DFT results

Calculations on Br2 Zn1 (I4_1/acd, No. 142) with r²SCAN+rVV10 and r²SCAN yield an electron polaron coupling constant α of 1.40, an Eb (electron polaron) of 32 meV, a polaron mass for electrons of 0.43 m₀, a dimensionless Fröhlich hole–phonon coupling constant of 3.41, a polaron binding energy for holes of 79 meV and an average longitudinal optical (LO) phonon energy of 22 meV.